Calculated properties

We ran r²SCAN on Zr6Pt7Ga16 [Fm-3m] and found that its dNN(Pt–Ga) is 2.55 Å and its dNN(Zr–Ga) is 2.77 Å.
We ran r²SCAN on V₂WCr [P4/mmm] and found that its worst-axis resistivity scaling figure of merit ρ0 × λ is 15.2 ×10⁻¹⁶ Ω m².
We ran GGA-PBEsol on FeAu [R3̄m] (AFM stacking of FM (0001) layers) and found that its calculated VBM–CBM gap is 0.00 eV.
When CaPt3O6 [Cmmm] (at 300 K) is calculated with r²SCAN, the κL,a is 43 W/(m K), the LTC along the b-axis is 36 W/(m K) and the κph ∥ c is 52 W/(m K).
We ran r²SCAN on Sr2Cu5Zn5 [Pmmm] and found that its density of states at the Fermi energy is 0.39 per eV per atom.
We ran r²SCAN on V₄CrAl [C2/m] and found that its worst-axis resistivity scaling figure of merit ρ0 × λ is 30.2 ×10⁻¹⁶ Ω m².
We ran r²SCAN+rVV10 with HSE06 band edges on In vacancy in CdInPSe [R3m] (in the growth that favours it most) and found that its formation energy with the Fermi level at midgap is 2.79 eV.
We ran r²SCAN on La3N2Se [Cmcm] and found that its worst-axis resistivity scaling figure of merit ρ0 × λ is 68.1 ×10⁻¹⁶ Ω m² and its spin polarization of the current is 56 %.